Simulation summary

## Ti2AlN(0001) on Zr2Si(211), coincidence cell 2
r2SCAN+rVV10 results
work of separation: 4.03 J/m²
shortest distance across: 2.54 Å
contact potential: 0.839 eV

## Ag2ZnSnS3Se [Cm]
r2SCAN results
remark: without LO-TO splitting
highest zone-center phonon frequency: 331 cm-1